Calculated properties

Ca₂Ir₂GaSi (P4mm) was studied in revTPSS, where its unit-cell volume equals 121.1 Å³, its number of atoms in the cell equals 6 and its volume per atom equals 20.18 Å³.

Within r²SCAN, PdAu₆In₂ (C2/m) is found to have a volume of the unit cell of 322.9 Å³, a number of formula units Z of 2 and a volume per atom of 17.94 Å³.

Within r²SCAN, TaWCo₄ (Cmmm) (remark: doubtful: it relaxed to a cell whose proportions differ from the given one's by over 8%) is found to have a unit cell volume of 155.0 Å³, a number of atoms in the cell of 12 and a volume per atom of 12.92 Å³.

Within PET-OMat-S (machine-learned potential), BeZn₃S₄ (R3m) is found to have a unit cell volume (hexagonal axes) of 450.4 Å³ and a number of formula units Z of 3.

rocksalt tin telluride (Fm3̄m) was studied in GGA-PBE, where its cell volume V equals 265.8 Å³ and its number of formula units Z equals 4.

Ge₂C (I4̄m2) was studied in GFN1-xTB (tight binding), where its cell volume equals 193.6 Å³ and its number of atoms in the cell equals 12.

CdPb₄Se₃Te₂ (Cm) was studied in GGA-PBEsol, where its volume of the conventional unit cell equals 580.5 Å³ and its number of atoms in the cell equals 20.

Ru₅Si (P2/m) was studied in r²SCAN, where its cell volume (Z = 1) equals 80.52 Å³.

Within GGA-PBEsol, BaFeSTe (Pmm2) is found to have a cell volume (Z = 2) of 204.7 Å³.

Within GFN1-xTB (tight binding), B₂NP (Pmm2) (remark: doubtful) is found to have a unit-cell volume of 94.26 Å³, a number of formula units Z of 2 and a volume per atom of 11.78 Å³.

AcVO4 (I41/a) was studied in r²SCAN, where its unit cell volume (Z = 4) equals 346.8 Å³ and its volume per atom equals 14.45 Å³.

Cs₂Zn₃S₄ (C2/c) was studied in HSE, where its unit cell volume equals 956.5 Å³ and its number of formula units Z equals 4.

Within r²SCAN, Sc₂Cr₄In₃C₃ (C2/c) is found to have a unit-cell volume (48 atoms) of 702.2 Å³.

K₃CaHP₂O₈ (C2/m) was studied in r²SCAN, where its unit cell volume equals 417.3 Å³, its number of formula units Z equals 2 and its volume per atom equals 13.91 Å³.

LaTiTaO₆ (P3̄1c) was studied in r²SCAN, where its conventional cell volume (Z = 2) equals 243.5 Å³.

NaCaSb (F-43m) was studied in r²SCAN, where its unit cell volume (Z = 4) equals 398.0 Å³ and its volume per atom equals 33.17 Å³.

Within rev-vdW-DF2, chalcopyrite ZnSiP2 (I-42d) is found to have a volume of the unit cell (16 atoms) of 305.6 Å³ and a volume per atom of 19.10 Å³.

Within GGA-PBEsol, HfNbN₂ (P2/m) is found to have a conventional cell volume (Z = 1) of 43.63 Å³.

SnSiO₄ (I4₁md) was studied in PET-OMAD-S (machine-learned potential), where its unit cell volume equals 240.4 Å³ and its number of formula units Z equals 4.

Ba₂BiInSe₅ (Cmc2₁) was studied in HSE, where its cell volume V (36 atoms) equals 1113 Å³.

Ag₂ZnSiTe₃S (Cm) was studied in HSE, where its volume of the conventional unit cell (16 atoms) equals 442.6 Å³.

CsTiCl₄ (Cmcm) was studied in r²SCAN+U+rVV10, where its cell volume (24 atoms) equals 739.2 Å³.

Within r²SCAN, PdAu (Pmma) is found to have a volume of the conventional unit cell (Z = 2) of 65.12 Å³ and a volume per atom of 16.28 Å³.

CoPt₂O₆ (P4₂/mnm) was studied in r²SCAN+U, where its conventional cell volume equals 190.1 Å³ and its number of formula units Z equals 2.

calcium ferrite-type strontium indate was studied in GGA-PBEsol, where its unit cell volume (28 atoms) equals 369.3 Å³.

langasite (La₃Ga₅SiO₁₄) (P3) was studied in r²SCAN, where its volume of the unit cell (23 atoms) equals 294.9 Å³ and its volume per atom equals 12.82 Å³.

Zr3Sn (I-4) was studied in r²SCAN, where its cell volume V equals 752.6 Å³, its number of atoms in the cell equals 32 and its volume per atom equals 23.52 Å³.

Within PBE+U, GdAu₃In₃ (Pmmn) is found to have a cell volume V (Z = 2) of 326.1 Å³ and a volume per atom of 23.29 Å³.

Within r²SCAN+rVV10, Ca₄YTe₅ (I4/mmm) is found to have a unit cell volume (20 atoms) of 621.6 Å³.

Within r²SCAN+rVV10, NiB₃₆N₃₆ (C2/m) is found to have a unit-cell volume (146 atoms) of 1317 Å³ and a volume per atom of 9.020 Å³.

ScNbTe₄ (P6̄m2) was studied in PBE+D3(BJ), where its unit cell volume (6 atoms) equals 162.0 Å³ and its volume per atom equals 27.00 Å³.

CuInHfSe₃ (P2₁/m) was studied in r²SCAN, where its conventional cell volume equals 291.8 Å³ and its number of atoms in the cell equals 12.